[MS-PBEl] Ba₃SrMg₈ (space group R3m, rhombohedral), neutral magnesium self-interstitial (Mgᵢ), 48-atom cell: DOS near E_F (about ±0.4 eV) = 0.810 states/eV per atom
[r²SCAN with HSE06 band edges] Ga₇AlP₈ (space group F4̄3m, cubic), chromium incorporated on the gallium sublattice (Cr_Ga), site 4a at 0 0 0: no. of unpaired electrons for defect charge +1 = 2, no. of unpaired electrons for defect charge 0 = 3, no. of unpaired electrons for defect charge -1 = 4, no. of unpaired electrons for defect charge -2 = 5
[r²SCAN+rVV10] (010)-oriented perfluoropentacene surface (space group C2/m, monoclinic): surface energy γ = 0.15 J/m2
[r2SCAN] Tl2B12H12 (space group Fm-3): energy above the convex hull = 0.0 meV/atom, cohesive energy E_c = 4.34 eV per atom, ρ = 2.98 g/cm^3, formation enthalpy with spin-orbit coupling = -0.225 eV per atom